Simulation summary

Formula & Symmetry & Case & Functional & Result \\
\hline
TaRuRhPt & Pmmm & - & r2SCAN meta-GGA & nearest neighbours (Rh–Pt) 2.72 Å; nearest neighbours (Ta–Ru) 2.72 Å \\
tetragonal CsO2 & I4/mmm & +2.4% biaxial strain in the (001) plane & optB88-vdW & mean Fermi velocity 0.925 10⁵ m/s; energy relative to the unstrained cell 4.460 meV/atom; mean in-plane stress, positive in tension 1.416 GPa \\
Ru2 Sb1 Y5 & I4/mcm & - & r2SCAN meta-GGA & absorption of a small sphere in water (400 to 700 nm) 16 μm²/μm³; absorption of a small sphere in water (700 to 1350 nm) 5.3 μm²/μm³ \\
Cu2 Ga1 Mg1 & P4/mmm & - & HISS & lowest optical phonon at the zone centre (negative if imaginary) 83.84 cm⁻¹ \\
Rb3LiTl4Br8 & C2/m & - & r2SCAN+rVV10 & energy above hull 66 meV/atom; cohesive energy 2.96 eV/atom; density 4.97 g/cm³; formation energy with spin-orbit coupling -1.330 eV/atom \\
N2 S2 Te1 & C2/m & - & r2SCAN + spin-orbit coupling & valence spin splitting 0.00 meV; valence spin splitting coefficient α 0.00 eV Å; conduction spin splitting 0.00 meV; conduction spin splitting coefficient α 0.00 eV Å \\
Pb4 S7 Sn3 & Imm2 & -3% uniaxial strain along [100] & r2SCAN meta-GGA & longest distance from Pb to its first shell of neighbours 3.004 Å; mean transverse strain 0.921 % \\
perovskite CaSnO$_3$ & - & - & r2SCAN meta-GGA & strongest Raman line 362 cm-1; strongest Raman line percent of area 37; strongest Raman line efficiency 67 ×10⁻⁹ per cm per sr; total Raman efficiency 180 ×10⁻⁹ per cm per sr; mean electronic permittivity 3.94 \\
RbTlCaF4 & I4mm & - & r2SCAN meta-GGA & electrons per atom (filled shells, F 2p) 5.8; band centre from the valence band top (filled shells, F 2p) -1.80 eV \\
B1 Ga1 Mg1 O4 & Pnma & at 600 K & r2SCAN meta-GGA & lattice thermal conductivity (a) 3.4 W/(m K); lattice thermal conductivity (b) 5.3 W/(m K); lattice thermal conductivity (c) 3.9 W/(m K) \\
ScO2 & C2/m & - & r2SCAN meta-GGA & electron effective mass 1.80 m_e \\
Pt1 S2 Y4 & Cmcm & - & r2SCAN meta-GGA & calculated band gap with spin-orbit coupling 0.00 eV \\
ordered FeTe$_{0.75}$S$_{0.25}$ & P4mm & - & r2SCAN+rVV10 & calculated band gap 0.4 eV \\
C$_{14}$H$_8$Se$_2$ & P2$_1$/c & - & r2SCAN+rVV10 & nearest neighbours (C–H) 1.08 Å; nearest neighbours (C–C) 1.38 Å; nearest neighbours (C–Se) 1.88 Å \\
Ba4 Bi1 O6 & R$\bar{3}$c & - & r2SCAN meta-GGA & percent change of axes for 1 percent of volume (a) 0.39; percent change of axes for 1 percent of volume (c) 0.21 \\
Ca2Ir4GaP3 & P-4m2 & - & r2SCAN meta-GGA & permittivity at 633 nm (ε1) -2.8; permittivity at 633 nm (ε2) 17 \\